Calculated properties

[HSE06] K4GaBr5 in I4: wavenumber of the lowest-lying optical phonon at the Brillouin zone centre (negative if imaginary) = 39.82 cm-1
[r2SCAN] In2Al2PAs3 in Cm: wavenumber of the lowest-lying optical phonon at the Brillouin zone centre (negative if imaginary) = 50.09 cm-1